DFT results

## ScAgS2 [C2/m]
r2SCAN meta-GGA results
volume: 21 Å³/atom

## alpha-AlLi5O4, vacant lithium site, site 8c at 0.14 0.1 0.39, in the growth that favours it most
r2SCAN with HSE06 band edges results
remark: further charges may be stable
formation energy with Fermi level at valence band top (charge 0): 1.68 eV
formation energy with Fermi level at valence band top (charge -1): 3.64 eV

## AlCdAgTe3 [Cm], vacant tellurium site, site 2a at 0.5 0 0.26
r2SCAN+rVV10 with HSE06 band edges results
unpaired electrons (charge 0): 0.00
unpaired electrons (charge -1): 1
unpaired electrons (charge -2): 0.00

## CuCaAs [P31m], cobalt atom occupying a copper lattice site, 1 in 9
mBEEF results
remark: doubtful: it includes the strain energy of another functional's geometry
substitution energy: 0.1 eV

## YZr2Rh3 [P4/mmm]
r2SCAN meta-GGA results
electrons per atom (filled shells, Y 4d): 2.0
band centre from the Fermi level (filled shells, Y 4d): -2.47 eV
electrons per atom (filled shells, Zr 4d): 2.9
band centre from the Fermi level (filled shells, Zr 4d): -3.17 eV
electrons per atom (filled shells, Rh 4d): 8.3
band centre from the Fermi level (filled shells, Rh 4d): -3.05 eV

## HfZnCa2S5 [Cmc21], at 300 K
r2SCAN meta-GGA results
median speed (heat carriers along the worst direction): 1.2 km/s
median lifetime (heat carriers along the worst direction): 7.0 ps

## Ti4CaSr3O12 [C2], hole transport
HSE06 with spin–orbit coupling results
Seebeck coefficient at 900 K (doping 1e+18 per cm³): 839 μV/K
Seebeck coefficient at 900 K (doping 1e+19 per cm³): 641 μV/K
Seebeck coefficient at 900 K (doping 1e+20 per cm³): 442 μV/K
Seebeck coefficient at 900 K (doping 1e+21 per cm³): 246 μV/K

## Ga6IrRhBa2 [C2/m]
r2SCAN meta-GGA results
mean interband ε2 from 800 to 2500 nm: 23

## Ta2MgN3 [P63/mcm]
r2SCAN meta-GGA results
density: 11.61 g/cm³
energy above competing phases: -65 meV/atom
cohesive energy: 6.72 eV/atom
states at Fermi level: 0.00 per eV per atom

## CrPS [P213]
r2SCAN meta-GGA results
electron density of states mass: 4.0 m_e
effective density of conduction states at 300 K: 2e+20 per cm³
distance to the next conduction band of its spin: 0.00 eV
distance to the conduction bottom of the other spin: 0.07 eV
hole mass: 0.53 m_e
hole density of states mass: 1.9 m_e

## Sn3Ba4O10 [I4/mmm], tin-on-barium antisite defect, site 4e at 0 0 0.3
HSE06 hybrid DFT results
remark: further charges may be stable
transition level above valence band (+2/0): 2.04 eV
transition level below conduction band (+2/0): 1.09 eV

## cubic YAg(110)/cubic PbS(110)
r2SCAN+rVV10 results
shortest distance across: 2.61 Å

## InBN2 [P-4m2], +1.5% biaxial strain in the (110) plane
PET-MAD-S 1.6 (machine-learned potential) results
volume: 10 Å³/atom

## Ir2RhSr2 [Immm]
r2SCAN meta-GGA results
field gradient Vzz (Sr): -7.53 ×10²¹ V/m²
field gradient's asymmetry (Sr): 0.25
quadrupole coupling size (Sr): 55.6 MHz
highest NQR line (Sr): 9.22 MHz
field gradient Vzz (Rh): 6.06 ×10²¹ V/m²

## Ag2MgCl5 [C2/m]
r2SCAN+rVV10 results
field gradient Vzz (Ag): -4.48 ×10²¹ V/m²
field gradient's asymmetry (Ag): 0.57
field gradient Vzz (Mg): 0.69 ×10²¹ V/m²
field gradient's asymmetry (Mg): 0.69
quadrupole coupling size (Mg): 3.30 MHz
highest NQR line (Mg): 0.919 MHz

## SnAg2Pd5 [I4/mmm], (112) facet
r2SCAN meta-GGA results
work function: 4.6 eV

## SnScF7 [P21], 119Sn Mössbauer spectrum
r2SCAN meta-GGA results
isomer shift against CaSnO3 or SnO2 (Sn): -0.39 mm/s
quadrupole splitting (Sn): 0.47 mm/s
field gradient Vzz (Sn): -5.61 ×10²¹ V/m²
field gradient's asymmetry (Sn): 0.08

## CuYSbO [P4/nmm]
HSE06 hybrid DFT results
calculated band gap with spin-orbit coupling: 0.00 eV

## TaRe2B [Cmcm]
DFT (PBEsol) results
bulk modulus: 343 GPa

## MoTaAs2 [Imm2]
PET-OMAD-S (machine-learned potential) results
remark: without LO-TO splitting
top optical phonon: 275 cm-1

## In3CuCa [Pnma]
r2SCAN meta-GGA results
quadrupole coupling size (Cu): 4.06 MHz
highest NQR line (Cu): 2.06 MHz

## Mg4TiN4 [P-1], Mg vacancy, site 2i at 0.24 0.98 0.09
r2SCAN with HSE06 band edges results
transition level above valence band (-1/-2): 1.14 eV
transition level below conduction band (-1/-2): 1.65 eV

## Na2Cd(SO4)2·2H2O [P21/c]
r2SCAN meta-GGA results
bulk modulus: 42 GPa

## L12 Tl3La [Pm-3m]
r2SCAN meta-GGA results
mean Bader basin volume (La): 24.4 Å³
mean Bader basin volume (Tl): 30.2 Å³

## CoMgLa2Ba [P4/mmm]
r2SCAN meta-GGA results
interband ε2 (0.5 eV): 47
interband ε2 (0.75 eV): 41
interband ε2 (1 eV): 31
interband ε2 (1.25 eV): 35
interband ε2 (1.5 eV): 28
interband ε2 (2 eV): 15

## CsN2H5 [Pnma]
r2SCAN meta-GGA results
electron density of states mass: 0.43 m_e
effective density of conduction states at 300 K: 7.1e+18 per cm³
distance to the next conduction band: 1.18 eV
hole mass: 7.2 m_e
hole density of states mass: 13 m_e
effective density of valence states at 300 K: 1.2e+21 per cm³

## AgBiFe2O8 [P1]
PBEsol+U results
remark: signs depend on the cell's orientation
piezoelectric strain coefficient (d11): 5.4 pC/N
piezoelectric strain coefficient (d12): 3.4 pC/N
piezoelectric strain coefficient (d13): 2.2 pC/N
piezoelectric strain coefficient (d14): 24.3 pC/N
piezoelectric strain coefficient (d15): -3.1 pC/N
piezoelectric strain coefficient (d16): -21.8 pC/N

## RbKMgCl4 [I4mm]
PET-OMat-S (machine-learned potential) results
shear modulus (Hill average): 10.10 GPa
Young's modulus (Hill average): 26.07 GPa
elastic constant C11: 39.45 GPa
elastic constant C12: 9.62 GPa
elastic constant C13: 12.70 GPa
elastic constant C33: 38.38 GPa

## ZnYCa2 [P4mm]
r2SCAN meta-GGA results
calculated band gap: 0.0 eV

## VCeO4Cl [C2/m]
r2SCAN shifted to the HSE06 gap results
calculated onset above band gap: 0.16 eV
onset of direct absorption at 10 per μm: 2.77 eV
direct absorption at 589 nm: 0.00 per μm
efficiency of an ideal solar cell 0.5 μm thick by direct absorption: 11.0 %

## Cd2OS [P3m1], at 2 GPa
HSE06 hybrid DFT results
calculated band gap: 0.6 eV

## glassy 85SiO2-15MgO (mol%)
a learned potential results
density: 2.268 g/cm³
number density: 68.141 atoms/nm³
mean coordination of the cations: 4.079